Formula	Space group	Case	Functional	Result
tetragonal AgCuHgGeS4	I-4	300 K	r2SCAN meta-GGA	frequency at 50% cumulative lattice thermal conductivity 23 1/cm; frequency at 90% cumulative lattice thermal conductivity 97 1/cm
RbSnIO6	P6322	at 600 K	r2SCAN meta-GGA	frequency at 50% cumulative lattice thermal conductivity 58 1/cm; frequency at 90% cumulative lattice thermal conductivity 212 1/cm
KMgH3	Pm-3m	at 600 K	r2SCAN meta-GGA	frequency at 50% cumulative lattice thermal conductivity 95 1/cm; frequency at 90% cumulative lattice thermal conductivity 541 1/cm
rhombohedral Mn2(SO4)3	R-3	300 K	r2SCAN+U	frequency at 50% cumulative lattice thermal conductivity 47 1/cm
langasite-type Sr3Fe3NbSi2O14	-	300 K	r2SCAN+U	frequency at 50% cumulative lattice thermal conductivity 68 1/cm; frequency at 90% cumulative lattice thermal conductivity 307 1/cm
SrW2O6	C2/m	at 600 K	r2SCAN+U	frequency at 50% cumulative lattice thermal conductivity 55 1/cm; frequency at 90% cumulative lattice thermal conductivity 270 1/cm